DFT results

At the HSEsol level, scheelite-type strontium molybdate in I41/a shows a cell volume V of 340.3 Å³ and a number of formula units Z of 4.

According to DFT-PBEsol, ZrSi2Ge3 in P3m1 has a cell volume V (Z = 1) of 141.2 Å³ and a volume per atom of 23.54 Å³.

According to DFT-r2SCAN, Sc4HfN5 in Immm has a cell volume V (20 atoms) of 227.8 Å³.

At the DFT-r2SCAN level, MgMnTi2O6 in R3 shows a cell volume V (hexagonal axes, Z = 3) of 313.8 Å³ and a volume per atom of 10.46 Å³.

At the DFT-HSE06 level, Mg2Y3Li in P4/mmm shows a cell volume V of 164.3 Å³ and a number of formula units Z of 1.

At the DFT-HSE06 level, CdAlSbTe in R3m shows a cell volume V (hexagonal axes, 12 atoms) of 383.6 Å³.

At the DFT-r2SCAN level, lanthanum fluorosulfide in P63/mmc shows a cell volume V of 117.4 Å³, a number of atoms in the cell of 6 and a volume per atom of 19.57 Å³.

At the r2SCAN-L level, LaGa3Al2 in P-3m1 shows a cell volume V (6 atoms) of 120.0 Å³ and a volume per atom of 19.99 Å³.

According to PBE+D3(BJ), NiClI in R3m has a cell volume V (hexagonal axes) of 215.3 Å³, a number of atoms in the cell of 9 and a volume per atom of 23.92 Å³.

At the DFT-r2SCAN level, HfZrRuIr in F-43m shows a cell volume V (16 atoms) of 278.2 Å³.

At the SCAN level, calcium hexaboride in Pm-3m shows a cell volume V (7 atoms) of 70.43 Å³.

At the MACE-MPA-0 (machine-learned potential) level, MgTiSe3 in Cm shows a cell volume V (20 atoms) of 459.3 Å³.

At the r2SCANh level, beta-lithium boron nitride shows a cell volume V (Z = 4) of 221.3 Å³.

At the PET-MAD-S 1.6 (machine-learned potential) level, indium vanadate in Cmmm shows a cell volume V of 134.5 Å³, a number of formula units Z of 2 and a volume per atom of 11.21 Å³.

According to SevenNet-l3i5 (machine-learned potential), HfZrSi2O8 in Pm has a cell volume V of 210.3 Å³ and a number of formula units Z of 1.

At the DFT-r2SCAN level, ScZr2Zn6 in P6/mmm shows a cell volume V (Z = 1) of 153.3 Å³.

At the r2SCAN+rVV10 level, AlGeBi in P2/m shows a cell volume V (Z = 24) of 1883 Å³ and a volume per atom of 26.15 Å³.

According to r2SCAN+U, CaNiGe2O6 in C2/c has a cell volume V of 471.2 Å³ and a number of formula units Z of 4.

According to DFT-r2SCAN, LiCoAs in P4/nmm has a cell volume V (6 atoms) of 85.98 Å³.

At the DFT-PBEsol level, PdNi3 in R-3m shows a cell volume V (hexagonal axes) of 139.5 Å³ and a number of formula units Z of 3.

According to DFT-PBEsol, lonsdaleite (carbon) has a cell volume V (4 atoms) of 22.50 Å³ and a volume per atom of 5.625 Å³.

According to PET-OMat-S+D3(BJ) (machine-learned potential), Bi4Se3SCl4 in Pm has a cell volume V (Z = 1) of 325.3 Å³.

According to DFT-r2SCAN, thallium oxyfluoride in Pca21 has a cell volume V of 167.4 Å³ and a number of formula units Z of 4.

According to rigid-ion Morse (force field), tin dioxide in Pbca (remark: doubtful: this method may have relaxed the cell to another structure than the given one) has a cell volume V (24 atoms) of 274.2 Å³.